* monoclinic Ti$_{2}$V$_{4}$MoWGe$_{4}$ [Cm, #8]: HSE N(E) within ~0.4 eV of E$_{F}$ 0.447 states/eV per atom